First-principles data

SeS (C2), electrons / r²SCAN + spin-orbit coupling / S (600 K, doping 1e+18 cm⁻³): -644 μV K⁻¹ / S (600 K, doping 1e+19 cm⁻³): -447 μV K⁻¹ / S (600 K, doping 1e+20 cm⁻³): -258 μV K⁻¹ / S (600 K, doping 1e+21 cm⁻³): -111 μV K⁻¹
PbTaF7 (P21/m), electrons / HSE06 + spin-orbit coupling / S (600 K, doping 1e+18 cm⁻³): -698 μV K⁻¹ / S (600 K, doping 1e+19 cm⁻³): -500 μV K⁻¹ / S (600 K, doping 1e+20 cm⁻³): -304 μV K⁻¹ / S (600 K, doping 1e+21 cm⁻³): -122 μV K⁻¹
Ag3Hg2In3Te8 (P-4), electron carriers / r²SCAN + spin-orbit coupling (remark: The undoped crystal's own electrons and holes change the coefficient by 10 μV/K or more up to 10¹⁸ per cm³ at 600 K and up to 10¹⁹ at 900 K, and the second set's often at heavier doping and lower temperature too. Those values hang on the gap, and on giving electrons and holes the same relaxation time. r2SCAN usually makes a gap too narrow. HSE06 gives these bands a gap of 0.48 eV) / S (600 K, doping 1e+18 cm⁻³): -120 μV K⁻¹ / S (600 K, doping 1e+19 cm⁻³): -89 μV K⁻¹
kotoite-type Mg3(BO3)2, electron carriers / HSE06 + spin-orbit coupling / S (600 K, doping 1e+18 cm⁻³): -482 μV K⁻¹ / S (600 K, doping 1e+19 cm⁻³): -287 μV K⁻¹ / S (600 K, doping 1e+20 cm⁻³): -115 μV K⁻¹
CaBi2PdO6 (R3), holes / r²SCAN + spin-orbit coupling (remark: The undoped crystal's own electrons and holes change the coefficient by 10 μV/K or more up to 10¹⁸ per cm³ at 900 K, and the second set's often at heavier doping and lower temperature too. Those values hang on the gap, and on giving electrons and holes the same relaxation time. r2SCAN usually makes a gap too narrow. HSE06 gives these bands a gap of 2.23 eV) / S (600 K, doping 1e+18 cm⁻³): 725 μV K⁻¹ / S (600 K, doping 1e+19 cm⁻³): 527 μV K⁻¹ / S (600 K, doping 1e+20 cm⁻³): 333 μV K⁻¹ / S (600 K, doping 1e+21 cm⁻³): 164 μV K⁻¹
PtCr2O8 (C2/m), p-type carriers / r²SCAN + spin-orbit coupling (remark: The undoped crystal's own electrons and holes change the coefficient by 10 μV/K or more up to 10¹⁹ per cm³ at 900 K, and the second set's often at heavier doping and lower temperature too. Those values, of which some even have their sign reversed, hang on the gap, and on giving electrons and holes the same relaxation time. r2SCAN usually makes a gap too narrow. HSE06 gives these bands a gap of 2.12 eV) / S (600 K, doping 1e+18 cm⁻³): 755 μV K⁻¹ / S (600 K, doping 1e+19 cm⁻³): 561 μV K⁻¹ / S (600 K, doping 1e+20 cm⁻³): 362 μV K⁻¹ / S (600 K, doping 1e+21 cm⁻³): 164 μV K⁻¹
Sb2TeS2 (R3m), electron carriers / HSE06 + spin-orbit coupling / S (600 K, doping 1e+18 cm⁻³): -478 μV K⁻¹ / S (600 K, doping 1e+19 cm⁻³): -290 μV K⁻¹ / S (600 K, doping 1e+20 cm⁻³): -124 μV K⁻¹
Ag2ZnGeSe4 (I-4), electron carriers / r²SCAN + spin-orbit coupling (remark: The undoped crystal's own electrons and holes change the coefficient by 10 μV/K or more up to 10¹⁸ per cm³ at 900 K, and the second set's often at heavier doping and lower temperature too. Those values hang on the gap, and on giving electrons and holes the same relaxation time. r2SCAN usually makes a gap too narrow. HSE06 gives these bands a gap of 1.23 eV) / S (600 K, doping 1e+18 cm⁻³): -295 μV K⁻¹ / S (600 K, doping 1e+19 cm⁻³): -129 μV K⁻¹ / S (600 K, doping 1e+20 cm⁻³): -48 μV K⁻¹
Ga2TeSe2 (Cc), electron carriers / HSE06 + spin-orbit coupling / S (600 K, doping 1e+18 cm⁻³): -510 μV K⁻¹ / S (600 K, doping 1e+19 cm⁻³): -321 μV K⁻¹ / S (600 K, doping 1e+20 cm⁻³): -174 μV K⁻¹ / S (600 K, doping 1e+21 cm⁻³): -102 μV K⁻¹
Y2Si2O7 (P21/m), electron carriers / HSE06 + spin-orbit coupling / S (600 K, doping 1e+18 cm⁻³): -489 μV K⁻¹ / S (600 K, doping 1e+19 cm⁻³): -294 μV K⁻¹ / S (600 K, doping 1e+20 cm⁻³): -122 μV K⁻¹
SrCaGeS4 (P21/m), p-type carriers / r²SCAN + spin-orbit coupling / S (600 K, doping 1e+18 cm⁻³): 650 μV K⁻¹ / S (600 K, doping 1e+19 cm⁻³): 452 μV K⁻¹ / S (600 K, doping 1e+20 cm⁻³): 260 μV K⁻¹ / S (600 K, doping 1e+21 cm⁻³): 82 μV K⁻¹
Mg2TiGeN4 (Pmn21), p-type carriers / HSE06 + spin-orbit coupling / S (600 K, doping 1e+18 cm⁻³): 730 μV K⁻¹ / S (600 K, doping 1e+19 cm⁻³): 532 μV K⁻¹ / S (600 K, doping 1e+20 cm⁻³): 336 μV K⁻¹ / S (600 K, doping 1e+21 cm⁻³): 164 μV K⁻¹
ordered Mg0.5Cd0.5S (P-4m2), p-type carriers / HSE06 + spin-orbit coupling / S (600 K, doping 1e+18 cm⁻³): 717 μV K⁻¹ / S (600 K, doping 1e+19 cm⁻³): 519 μV K⁻¹ / S (600 K, doping 1e+20 cm⁻³): 326 μV K⁻¹ / S (600 K, doping 1e+21 cm⁻³): 159 μV K⁻¹
c-Si, electron carriers / r²SCAN + spin-orbit coupling (remark: The undoped crystal's own electrons and holes change the coefficient by 10 μV/K or more up to 10¹⁹ per cm³ at 900 K, and the second set's often at heavier doping and lower temperature too. Those values hang on the gap, and on giving electrons and holes the same relaxation time. r2SCAN usually makes a gap too narrow. HSE06 gives these bands a gap of 1.13 eV) / S (600 K, doping 1e+18 cm⁻³): -600 μV K⁻¹ / S (600 K, doping 1e+19 cm⁻³): -407 μV K⁻¹ / S (600 K, doping 1e+20 cm⁻³): -220 μV K⁻¹ / S (600 K, doping 1e+21 cm⁻³): -87 μV K⁻¹
ThRu4P12 (Im-3), holes / r²SCAN + spin-orbit coupling (remark: The undoped crystal's own electrons and holes change the coefficient by 10 μV/K or more up to 10¹⁸ per cm³ at 300 K, up to 10¹⁹ at 600 K and up to 10²⁰ at 900 K, and the second set's often at heavier doping and lower temperature too. Those values hang on the gap, and on giving electrons and holes the same relaxation time. r2SCAN usually makes a gap too narrow. HSE06 gives these bands a gap of 0.37 eV) / S (600 K, doping 1e+18 cm⁻³): 83 μV K⁻¹ / S (600 K, doping 1e+19 cm⁻³): 121 μV K⁻¹ / S (600 K, doping 1e+20 cm⁻³): 78 μV K⁻¹
RbAl(SO4)2 (P-3m1), electrons / r²SCAN + spin-orbit coupling / S (600 K, doping 1e+18 cm⁻³): -500 μV K⁻¹ / S (600 K, doping 1e+19 cm⁻³): -304 μV K⁻¹ / S (600 K, doping 1e+20 cm⁻³): -129 μV K⁻¹
CdAl4As4Se (R3m), p-type carriers / HSE06 + spin-orbit coupling / S (600 K, doping 1e+18 cm⁻³): 577 μV K⁻¹ / S (600 K, doping 1e+19 cm⁻³): 381 μV K⁻¹ / S (600 K, doping 1e+20 cm⁻³): 206 μV K⁻¹ / S (600 K, doping 1e+21 cm⁻³): 92 μV K⁻¹
ErB2C2 (P4/mbm), holes / r²SCAN + spin-orbit coupling (remark: The undoped crystal's own electrons and holes change the coefficient by 10 μV/K or more up to 10²¹ per cm³ at 300 K, up to 10²¹ at 600 K and up to 10²¹ at 900 K, and the second set's often at heavier doping and lower temperature too. Those values, of which some even have their sign reversed, hang on the overlap, and on giving electrons and holes the same relaxation time. r2SCAN can close a real gap. In the DFT code and without spin-orbit coupling, HSE06 gives these bands no gap) / S (600 K, doping 1e+18 cm⁻³): -10 μV K⁻¹ / S (600 K, doping 1e+19 cm⁻³): -10 μV K⁻¹ / S (600 K, doping 1e+20 cm⁻³): -10 μV K⁻¹ / S (600 K, doping 1e+21 cm⁻³): -11 μV K⁻¹
stannite Cu2CdGeS4, p-type carriers / HSE06 + spin-orbit coupling / S (600 K, doping 1e+18 cm⁻³): 690 μV K⁻¹ / S (600 K, doping 1e+19 cm⁻³): 492 μV K⁻¹ / S (600 K, doping 1e+20 cm⁻³): 297 μV K⁻¹ / S (600 K, doping 1e+21 cm⁻³): 122 μV K⁻¹
As8Te9 (R-3m), holes / r²SCAN + spin-orbit coupling (remark: The undoped crystal's own electrons and holes change the coefficient by 10 μV/K or more up to 10¹⁹ per cm³ at 300 K, up to 10²⁰ at 600 K and up to 10²⁰ at 900 K, and the second set's often at heavier doping and lower temperature too. Those values, of which some even have their sign reversed, hang on the overlap, and on giving electrons and holes the same relaxation time. r2SCAN can close a real gap. HSE06 gives these bands no gap) / S (600 K, doping 1e+20 cm⁻³): 67 μV K⁻¹ / S (600 K, doping 1e+21 cm⁻³): 58 μV K⁻¹
BaHfS3 (Pnma), electrons / HSE06 + spin-orbit coupling / S (600 K, doping 1e+18 cm⁻³): -590 μV K⁻¹ / S (600 K, doping 1e+19 cm⁻³): -396 μV K⁻¹ / S (600 K, doping 1e+20 cm⁻³): -222 μV K⁻¹ / S (600 K, doping 1e+21 cm⁻³): -76 μV K⁻¹
zinc-blende MgTe, electron carriers / HSE06 + spin-orbit coupling / S (600 K, doping 1e+18 cm⁻³): -402 μV K⁻¹ / S (600 K, doping 1e+19 cm⁻³): -226 μV K⁻¹ / S (600 K, doping 1e+20 cm⁻³): -136 μV K⁻¹
AgAlTeSe (I212121), electron carriers / HSE06 + spin-orbit coupling / S (600 K, doping 1e+18 cm⁻³): -360 μV K⁻¹ / S (600 K, doping 1e+19 cm⁻³): -176 μV K⁻¹ / S (600 K, doping 1e+20 cm⁻³): -56 μV K⁻¹
Li2Ti6O13 (C2/m), electron carriers / HSE06 + spin-orbit coupling (remark: The electrons are so heavy that they may hop rather than move in bands, which the calculation assumes) / S (600 K, doping 1e+18 cm⁻³): -827 μV K⁻¹ / S (600 K, doping 1e+19 cm⁻³): -629 μV K⁻¹ / S (600 K, doping 1e+20 cm⁻³): -430 μV K⁻¹ / S (600 K, doping 1e+21 cm⁻³): -230 μV K⁻¹
SrLaGa3O7 (Cmm2), p-type carriers / HSE06 + spin-orbit coupling / S (600 K, doping 1e+18 cm⁻³): 726 μV K⁻¹ / S (600 K, doping 1e+19 cm⁻³): 528 μV K⁻¹ / S (600 K, doping 1e+20 cm⁻³): 332 μV K⁻¹ / S (600 K, doping 1e+21 cm⁻³): 152 μV K⁻¹
beta-Ca2SiO4, electron carriers / r²SCAN + spin-orbit coupling / S (600 K, doping 1e+18 cm⁻³): -499 μV K⁻¹ / S (600 K, doping 1e+19 cm⁻³): -303 μV K⁻¹ / S (600 K, doping 1e+20 cm⁻³): -128 μV K⁻¹
La2SiO4(CN2) (P21/c), p-type carriers / HSE06 + spin-orbit coupling / S (600 K, doping 1e+18 cm⁻³): 749 μV K⁻¹ / S (600 K, doping 1e+19 cm⁻³): 551 μV K⁻¹ / S (600 K, doping 1e+20 cm⁻³): 354 μV K⁻¹ / S (600 K, doping 1e+21 cm⁻³): 164 μV K⁻¹
post-aragonite SrCO3, electron carriers / HSE06 + spin-orbit coupling / S (600 K, doping 1e+18 cm⁻³): -842 μV K⁻¹ / S (600 K, doping 1e+19 cm⁻³): -644 μV K⁻¹ / S (600 K, doping 1e+20 cm⁻³): -446 μV K⁻¹ / S (600 K, doping 1e+21 cm⁻³): -248 μV K⁻¹
ZrRhP (Pnma), electrons / r²SCAN + spin-orbit coupling (remark: The undoped crystal's own electrons and holes change the coefficient by 10 μV/K or more up to 10²⁰ per cm³ at 300 K, up to 10²⁰ at 600 K and up to 10²¹ at 900 K, and the second set's often at heavier doping and lower temperature too. Those values, of which some even have their sign reversed, hang on the overlap, and on giving electrons and holes the same relaxation time. r2SCAN can close a real gap. HSE06 gives these bands no gap) / S (600 K, doping 1e+18 cm⁻³): 0 μV K⁻¹ / S (600 K, doping 1e+19 cm⁻³): -2 μV K⁻¹ / S (600 K, doping 1e+20 cm⁻³): -18 μV K⁻¹ / S (600 K, doping 1e+21 cm⁻³): -43 μV K⁻¹
Cs3TbF6 (Fm-3m), p-type carriers / r²SCAN + spin-orbit coupling / S (600 K, doping 1e+18 cm⁻³): 814 μV K⁻¹ / S (600 K, doping 1e+19 cm⁻³): 615 μV K⁻¹ / S (600 K, doping 1e+20 cm⁻³): 417 μV K⁻¹ / S (600 K, doping 1e+21 cm⁻³): 223 μV K⁻¹
Sr6BiAl(BO3)6 (R-3), electrons / HSE06 + spin-orbit coupling (remark: The electrons are so heavy that they may hop rather than move in bands, which the calculation assumes) / S (600 K, doping 1e+18 cm⁻³): -731 μV K⁻¹ / S (600 K, doping 1e+19 cm⁻³): -532 μV K⁻¹ / S (600 K, doping 1e+20 cm⁻³): -332 μV K⁻¹ / S (600 K, doping 1e+21 cm⁻³): -118 μV K⁻¹
Cu4SiP8 (I41/a), p-type carriers / HSE06 + spin-orbit coupling / S (600 K, doping 1e+18 cm⁻³): 692 μV K⁻¹ / S (600 K, doping 1e+19 cm⁻³): 494 μV K⁻¹ / S (600 K, doping 1e+20 cm⁻³): 296 μV K⁻¹ / S (600 K, doping 1e+21 cm⁻³): 112 μV K⁻¹